Simulation summary

With r2SCAN, we obtain for YSc₅Al₃ (P6₃/mcm) an Y 4d projected DOS at the Fermi level (states/eV per Y atom) of 1.10, a Sc 3d projected DOS at the Fermi level (states/eV per Sc atom) of 1.24 and an Al 3p projected DOS at the Fermi level (states/eV per Al atom) of 0.22.
Calculations on Ti₄NiIr₃ (I4/mmm) with r2SCAN yield a Ti 3d projected DOS at the Fermi level (states/eV per Ti atom) of 1.34, a Ni 3d projected DOS at the Fermi level (states/eV per Ni atom) of 0.82 and an Ir 5d projected DOS at the Fermi level (states/eV per Ir atom) of 0.46.
With r2SCAN, we obtain for HfTaB₄ (P6/mmm) a Hf 5d projected DOS at the Fermi level (states/eV per Hf atom) of 0.32, a Ta 5d projected DOS at the Fermi level (states/eV per Ta atom) of 0.53 and a B 2p projected DOS at the Fermi level (states/eV per B atom) of 0.084.
With r2SCAN, we obtain for Pt4In (I4/m) a Pt 5d projected DOS at the Fermi level (states/eV per Pt atom) of 0.98, an In 5s projected DOS at the Fermi level (states/eV per In atom) of 0.024 and an In 5p projected DOS at the Fermi level (states/eV per In atom) of 0.21.
Calculations on ordered Ba₀.₃₇₅Ca₀.₆₂₅ (R3̄m) with r2SCAN yield a Ba 5d projected DOS at the Fermi level (states/eV per Ba atom) of 0.97 and a Ca 3d projected DOS at the Fermi level (states/eV per Ca atom) of 0.48.
With r2SCAN, we obtain for Ni₃IrGa (P2₁/c) a Ni 3d projected DOS at the Fermi level (states/eV per Ni atom) of 0.84, an Ir 5d projected DOS at the Fermi level (states/eV per Ir atom) of 0.94, a Ga 4s projected DOS at the Fermi level (states/eV per Ga atom) of 0.061 and a Ga 4p projected DOS at the Fermi level (states/eV per Ga atom) of 0.18.
With r2SCAN, we obtain for NiAgAu₂ (P4/mmm) a Ni 3d projected DOS at the Fermi level (states/eV per Ni atom) of 0.65, an Ag 4d projected DOS at the Fermi level (states/eV per Ag atom) of 0.021 and an Au 5d projected DOS at the Fermi level (states/eV per Au atom) of 0.063.
With r2SCAN, we obtain for Mg2Au2Sn (P4/mbm) an Au 5d projected DOS at the Fermi level (states/eV per Au atom) of 0.041, a Sn 5s projected DOS at the Fermi level (states/eV per Sn atom) of 0.059 and a Sn 5p projected DOS at the Fermi level (states/eV per Sn atom) of 0.45.